Rh3H8 in Pm-3m, No. 221 by r²SCAN → Rh-4d N(EF) per eV per Rh atom 0.78, H-1s N(EF) per eV per H atom 0.081
Y2NbPt9 in P4/mmm, No. 123 by r²SCAN → Y-4d N(EF) per eV per Y atom 0.059, Nb-4d N(EF) per eV per Nb atom 0.20, Pt-5d N(EF) per eV per Pt atom 0.33
Ti4Ru3Pt in Pmmm, No. 47 by r²SCAN → Ti-3d N(EF) per eV per Ti atom 0.97, Ru-4d N(EF) per eV per Ru atom 0.42, Pt-5d N(EF) per eV per Pt atom 0.83
PdGa5 in P21/m, No. 11 by r²SCAN → Pd-4d N(EF) per eV per Pd atom 0.12, Ga-4s N(EF) per eV per Ga atom 0.053, Ga-4p N(EF) per eV per Ga atom 0.17
Ba3InTe2O9 in P-3m1, No. 164 by r²SCAN → Ba-5d N(EF) per eV per Ba atom 0.004, In-5s N(EF) per eV per In atom 0.11, In-5p N(EF) per eV per In atom 0.081, Te-5s N(EF) per eV per Te atom 0.36, Te-5p N(EF) per eV per Te atom 0.089, O-2p N(EF) per eV per O atom 0.16
Cs2BaCu3F12 in C2/m, No. 12 by r²SCAN → Ba-5d N(EF) per eV per Ba atom 0.001, Cu-3d N(EF) per eV per Cu atom 0.77, F-2p N(EF) per eV per F atom 0.10
CaMgBi2 in I4/mmm by r2SCAN+rVV10 → Ca-3d N(EF) per eV per Ca atom 0.27, Bi-6s N(EF) per eV per Bi atom 0.013, Bi-6p N(EF) per eV per Bi atom 0.30
Ti5S8 in Pm, No. 6 by r2SCAN+rVV10 → Ti-3d N(EF) per eV per Ti atom 0.97, S-3p N(EF) per eV per S atom 0.11
TiMoZn6 in P4/mmm, No. 123 by r²SCAN → Ti-3d N(EF) per eV per Ti atom 1.61, Mo-4d N(EF) per eV per Mo atom 0.55, Zn-3d N(EF) per eV per Zn atom 0.011
Sr2Pd4Zn3In in P-4m2, No. 115 by r²SCAN → Sr-4d N(EF) per eV per Sr atom 0.42, Pd-4d N(EF) per eV per Pd atom 0.14, Zn-3d N(EF) per eV per Zn atom 0.006, In-5s N(EF) per eV per In atom 0.077, In-5p N(EF) per eV per In atom 0.76
Ba2PdIn7 in P-4m2, No. 115 by r²SCAN → Ba-5d N(EF) per eV per Ba atom 0.50, Pd-4d N(EF) per eV per Pd atom 0.27, In-5s N(EF) per eV per In atom 0.062, In-5p N(EF) per eV per In atom 0.36
Ca3Fe2Ni4 in C2/m, No. 12 by r²SCAN → Ca-3d N(EF) per eV per Ca atom 0.26, Fe-3d N(EF) per eV per Fe atom 0.82, Ni-3d N(EF) per eV per Ni atom 0.45
Zr5Ga2C3 in R-3m, No. 166 by r²SCAN → Zr-4d N(EF) per eV per Zr atom 0.40, Ga-4s N(EF) per eV per Ga atom 0.024, Ga-4p N(EF) per eV per Ga atom 0.19, C-2p N(EF) per eV per C atom 0.043
La3Ni4Ge2Si2 in Immm, No. 71 by r²SCAN → La-5d N(EF) per eV per La atom 0.77, La-4f N(EF) per eV per La atom 0.084, Ni-3d N(EF) per eV per Ni atom 0.69, Ge-4s N(EF) per eV per Ge atom 0.016, Ge-4p N(EF) per eV per Ge atom 0.56, Si-3p N(EF) per eV per Si atom 0.53
Sc2MgIr4In in P4/mmm, No. 123 by r²SCAN → Sc-3d N(EF) per eV per Sc atom 0.32, Ir-5d N(EF) per eV per Ir atom 0.21, In-5s N(EF) per eV per In atom 0.034, In-5p N(EF) per eV per In atom 0.36
In5Sn2Bi5 in C2/m by r2SCAN+rVV10 → In-5s N(EF) per eV per In atom 0.12, In-5p N(EF) per eV per In atom 0.33, Sn-5s N(EF) per eV per Sn atom 0.095, Sn-5p N(EF) per eV per Sn atom 0.41, Bi-6s N(EF) per eV per Bi atom 0.041, Bi-6p N(EF) per eV per Bi atom 0.54
Zr3Co7Cu2 in R-3m, No. 166 by r²SCAN → Zr-4d N(EF) per eV per Zr atom 0.62, Co-3d N(EF) per eV per Co atom 0.55, Cu-3d N(EF) per eV per Cu atom 0.082
Sc4Pt3Zn in R-3m, No. 166 by r²SCAN → Sc-3d N(EF) per eV per Sc atom 0.64, Pt-5d N(EF) per eV per Pt atom 0.28, Zn-3d N(EF) per eV per Zn atom 0.009
Cu2Sb2S5 in C2/m, No. 12 by r2SCAN+rVV10 → Cu-3d N(EF) per eV per Cu atom 0.68, Sb-5s N(EF) per eV per Sb atom 0.097, Sb-5p N(EF) per eV per Sb atom 0.11, S-3p N(EF) per eV per S atom 0.61
Mn2Pd3Sb in P-3m1 by r²SCAN → Mn-3d N(EF) per eV per Mn atom 0.23, Pd-4d N(EF) per eV per Pd atom 0.20, Sb-5s N(EF) per eV per Sb atom 0.092, Sb-5p N(EF) per eV per Sb atom 0.45
Y4UP5 in Immm by r²SCAN → Y-4d N(EF) per eV per Y atom 0.15, U-6d N(EF) per eV per U atom 0.15, U-5f N(EF) per eV per U atom 0.77, P-3p N(EF) per eV per P atom 0.042
ErMn2Si2 in I4/mmm, No. 139 by r²SCAN → Er-5d N(EF) per eV per Er atom 0.30, Mn-3d N(EF) per eV per Mn atom 0.59, Si-3p N(EF) per eV per Si atom 0.10
ScPd4Pt in Cmmm, No. 65 by r²SCAN → Sc-3d N(EF) per eV per Sc atom 0.16, Pd-4d N(EF) per eV per Pd atom 0.91, Pt-5d N(EF) per eV per Pt atom 1.04
Cu3Ta8S24 in Pm by r²SCAN → Cu-3d N(EF) per eV per Cu atom 0.046, Ta-5d N(EF) per eV per Ta atom 0.40, S-3p N(EF) per eV per S atom 0.058
Y4GeSi3 in Pmm2 by r²SCAN → Y-4d N(EF) per eV per Y atom 0.70, Ge-4s N(EF) per eV per Ge atom 0.005, Ge-4p N(EF) per eV per Ge atom 0.16, Si-3p N(EF) per eV per Si atom 0.16
Ta3MoMn8 in P3m1, No. 156 by r²SCAN → Ta-5d N(EF) per eV per Ta atom 0.81, Mo-4d N(EF) per eV per Mo atom 0.76, Mn-3d N(EF) per eV per Mn atom 0.49
Y2Ir3CuP4 in P-4m2, No. 115 by r²SCAN → Y-4d N(EF) per eV per Y atom 0.39, Ir-5d N(EF) per eV per Ir atom 0.49, Cu-3d N(EF) per eV per Cu atom 0.17, P-3p N(EF) per eV per P atom 0.23
PdHg4 in Im-3m, No. 229 by r²SCAN → Pd-4d N(EF) per eV per Pd atom 0.14, Hg-5d N(EF) per eV per Hg atom 0.005
La3Zn4In4 in Immm, No. 71 by r²SCAN → La-5d N(EF) per eV per La atom 0.99, La-4f N(EF) per eV per La atom 0.072, Zn-3d N(EF) per eV per Zn atom 0.011, In-5s N(EF) per eV per In atom 0.037, In-5p N(EF) per eV per In atom 0.30
Sc4Ti2N3S3 in C2/c, No. 15 by r²SCAN → Sc-3d N(EF) per eV per Sc atom 0.31, Ti-3d N(EF) per eV per Ti atom 0.89, N-2p N(EF) per eV per N atom 0.045, S-3p N(EF) per eV per S atom 0.038
CaNi3 in R-3m, No. 166 by r²SCAN → Ca-3d N(EF) per eV per Ca atom 0.15, Ni-3d N(EF) per eV per Ni atom 0.73
ZrV4Ru5 in P4/mmm, No. 123 by r²SCAN → Zr-4d N(EF) per eV per Zr atom 0.87, V-3d N(EF) per eV per V atom 1.17, Ru-4d N(EF) per eV per Ru atom 0.49